chalcopyrite CuBSe2
functional: HSE06
theoretical least direct gap: 2.39 eV

tetragonal Li2Zn4O5 (space group I-4, no. 82)
functional: HSE06
theoretical least direct gap: 3.26 eV

MgCdTe2 (space group R32)
functional: r2SCAN+rVV10
theoretical least direct gap: 1.78 eV

monoclinic CaCuGe2O6 (space group C2/c, no. 15)
functional: HSE06
theoretical least direct gap: 3.80 eV

tetragonal RbKCu2F8 (space group I-4, no. 82)
functional: r2SCAN
theoretical least direct gap: 1.81 eV

monoclinic Na2Mg(SO4)2·4H2O (space group P2_1/c, no. 14)
functional: r2SCAN
theoretical least direct gap: 6.07 eV

cubic ruthenium tetroxide (space group I-43m, no. 217)
functional: r2SCAN
theoretical least direct gap: 2.58 eV

monoclinic HgPdSe2 (space group C2/m, no. 12)
functional: HSE06
theoretical least direct gap: 1.92 eV
theoretical band gap with spin-orbit coupling: 1.11 eV
theoretical least direct gap with spin-orbit coupling: 1.91 eV

orthorhombic Cs2CoVSe4 (space group Fddd, no. 70)
functional: HSE06
theoretical least direct gap: 1.05 eV

hexagonal LaSbSiO6 (space group P-6c2, no. 188)
functional: HSE06
theoretical least direct gap: 6.09 eV
theoretical band gap with spin-orbit coupling: 5.78 eV
density: 5.66 g/cm³
energy above competing phases: 36 meV/atom

cubic K10SrSi12 (space group I-43m, no. 217)
functional: HSE06
theoretical least direct gap: 1.72 eV
theoretical band gap with spin-orbit coupling: 1.66 eV

tetragonal Cs2SeCl2F4 (space group I4/mmm, no. 139)
functional: HSE06
theoretical least direct gap: 3.48 eV
theoretical band gap with spin-orbit coupling: 3.46 eV

cubic nickel orthotitanate (space group Fd-3m, no. 227)
functional: HSE06
theoretical least direct gap: 4.89 eV
density: 5.27 g/cm³
energy above competing phases: -6 meV/atom

KEuP3O9 (space group P-6c2)
functional: r2SCAN
theoretical least direct gap: 0.39 eV

Rb2PmPuO6 (space group Fm-3m)
functional: HSE06
remark: 4f levels left out
theoretical least direct gap: 3.23 eV

trigonal SrMg5Sb4 (space group P-3m1, no. 164)
functional: HSE06
theoretical least direct gap: 1.81 eV